{"formula": "WPO5", "sg": "P212121, No. 19", "xc": "DFT-HSE06", "calculated band gap [eV]": 0.6}